| Formula | Space group | Method | Result |
|---|---|---|---|
| orthorhombic Al1 Ga2 Sr1 | Pnma | r2SCAN | nearest neighbours (Ga–Ga) 2.54 Å; nearest neighbours (Ga–Al) 2.61 Å; nearest neighbours (Sr–Ga) 3.26 Å |
| hexagonal C2 Sb1 Se1 Zr4 | P-6m2 | PBEsol + spin-orbit coupling | superconducting temperature at other mu star (0.10) 0.44 K; superconducting temperature at other mu star (0.16) 0.00 K |
| orthorhombic Ga2 Sn3 Sr2 | Cmcm | r2SCAN | plasma frequency 3.86 eV; rms Fermi velocity 6.34 ×10⁵ m/s; resistivity times mean free path 22.6 ×10⁻¹⁶ Ω m²; lowest plasma frequency 3.25 eV; highest plasma frequency 4.20 eV; resistivity times mean free path along best axis 17.7 ×10⁻¹⁶ Ω m² |
| rhombohedral Ge1 Ni1 O3 | R-3 | HSEsol | lowest optical phonon at the zone centre (negative if imaginary) 187.2 cm⁻¹ |
| RbLaTiO4 | P4/nmm | r2SCAN + spin-orbit coupling | valence spin splitting 0.00 meV; valence spin splitting coefficient α 0.00 eV Å; conduction spin splitting 0.00 meV; conduction spin splitting coefficient α 0.00 eV Å |
| tetragonal Cd1 F4 Sr1 | I4_1/a | r2SCAN | distance to the next valence band 0.00 eV |
| orthorhombic C6H11NO2 | Pna2_1 | r2SCAN | mean electron mass 1.84 electron masses |
| Zr2Mo | C2/m | r2SCAN | unscreened plasma energy of free electrons 4.50 eV; least unscreened plasma energy over polarisations 3.54 eV; lowest plasmon 12.82 eV; sunlight absorbed by an opaque piece 40 %; daylight through a 10 nm film 19 %; width of hyperbolic range 0.00 eV |